Simulation summary

Q: What does r²SCAN+U give for Cl1 Cs1 K2 Mn3 O14 P4 (space group P2/c, no. 13)?
A: The rate of change of the band gap with pressure is -40.3 meV/GPa, the calculated volume deformation potential of the band gap aV is 1.73 eV, the calculated rate of change of the minimum vertical gap with the natural logarithm of volume is 1.56 eV, the d ln μ/d ln V of the magnetic moment μ is 0.02 and the bulk modulus is 43.0 GPa.

Task: estimate the r²SCAN+rVV10 result for C2H8Cl3MnN (space group P21/c, no. 14).
Answer: rate of change of the band gap with pressure -10.2 meV/GPa, calculated volume deformation potential of the band gap aV 0.17 eV, calculated rate of change of the minimum vertical gap with the natural logarithm of volume 0.63 eV, d ln μ/d ln V of the magnetic moment μ 0.03 and bulk modulus 16.7 GPa